Calculated properties

Formula  Symmetry  Method  Remark  Result
Nb5Pt4Cu  P4/mmm  SevenNet-0 (machine-learned potential)  doubtful: it relaxed to a cell whose proportions differ from the given one's by over 8%  volume of the conventional unit cell (10 atoms) 163.7 Å³
SiPdGe  P4/nmm  DFT-PBE  -  conventional cell volume (Z = 2) 100.6 Å³
YAlGeO5  Pbam  DFT-PBEsol  -  volume of the conventional unit cell (Z = 4) 338.0 Å³; volume per atom 10.56 Å³
YSeF  R-3m  DFT-r2SCAN  -  unit-cell volume (hexagonal axes, Z = 6) 381.6 Å³
SrCd2Ga2  I4/mmm  DFT-PBEsol  -  unit cell volume (10 atoms) 226.8 Å³; volume per atom 22.68 Å³
TaSi3C2Ge2  P3m1  rev-vdW-DF2  -  unit-cell volume 233.3 Å³; number of atoms in the cell 16
Pt4NiPd3Ge4  I-42m  DFT-PBEsol  -  unit cell volume 355.4 Å³; number of formula units Z 2
Ca2BrF3  Pn-3m  PET-MAD-S 1.6 (machine-learned potential)  -  unit cell volume (12 atoms) 221.3 Å³
C11b MoSi2  -  DFT-PBEsol  -  unit-cell volume (6 atoms) 79.74 Å³; volume per atom 13.29 Å³
GeC  P42/mnm  PET-OMAD-S+D3(BJ) (machine-learned potential)  -  unit-cell volume (Z = 4) 98.16 Å³
shandite Rh3Tl2S2  -  r2SCAN+rVV10  -  volume of the conventional unit cell (hexagonal axes) 387.2 Å³; number of atoms in the cell 21; volume per atom 18.44 Å³
C40 CrSi2  P6222  DFT-r2SCAN  -  unit cell volume (Z = 3) 104.2 Å³
rock-salt InN  Fm-3m  DFT-PBEsol  -  volume of the unit cell (8 atoms) 100.5 Å³
WC-type MoN  P-6m2  DFT-HSE06  -  unit cell volume 19.73 Å³; number of formula units Z 1; volume per atom 9.864 Å³
Ca4Al5Ge6  Cmc21  DFT-r2SCAN  -  cell volume V (60 atoms) 1293 Å³
La2FeRh3As4  P-4m2  DFT-r2SCAN  -  unit cell volume (Z = 1) 186.5 Å³; volume per atom 18.65 Å³